DFT results

tetragonal Pd-Zn-Al compound Pd14ZnAl [P4/mmm, tetragonal], point defect Ni_Pd (site 1 of 5), 1 in 28 by PBEsol => density of states within about 0.4 eV of the Fermi level 1.176 states/eV per atom
C24H16Cl2CuN2O4 [P-1] by r2SCAN+rVV10 => elastic constant (C11) 27.6 GPa, elastic constant (C12) 31.9 GPa, elastic constant (C13) 14.0 GPa, elastic constant (C22) 50.3 GPa, elastic constant (C23) 6.9 GPa, elastic constant (C33) 34.5 GPa
Chevrel-phase SrMo6S8 by r2SCAN => highest phonon frequency 440 cm-1, mean phonon frequency 229 cm-1, Debye temperature of the mean phonon frequency 439 K, widest phonon gap 70 cm-1, zero point energy 42.5 meV/atom, isochoric specific heat at 298 K 0.363 J/(g K)
trigonal vanadium molybdenum phosphide VMoP2 [P-3m1, trigonal] by r2SCAN => quadrupole coupling size (Mo) 1.93 MHz, highest NQR line (Mo) 0.578 MHz, field gradient Vzz (P) -2.13 ×10²¹ V/m², field gradient's asymmetry (P) 0.00